Crystal, Space group, Functional, Result
AgInTeS, Cc, r²SCAN+rVV10, stiffness matrix element C11 68.5 GPa; stiffness matrix element C12 34.5 GPa; stiffness matrix element C13 43.9 GPa; stiffness matrix element C22 73.2 GPa; stiffness matrix element C23 47.1 GPa; stiffness matrix element C33 60.8 GPa
C₂₄H₂₆Cl₂N₄O₁₂, P2/c, r²SCAN+rVV10, bulk elastic modulus 21 GPa
Ba6H8S, R-3, DFT (r2SCAN), Ba–H nearest-neighbor distance 2.63 Å; Ba–S nearest-neighbor distance 3.15 Å
AuNa₃O₂, P4₂/mnm, DFT (r2SCAN), Na root mean square displacement (1D RMSD) at 298 K 0.140 Å; Au root mean square displacement (1D RMSD) at 298 K 0.106 Å; O root mean square displacement (1D RMSD) at 298 K 0.112 Å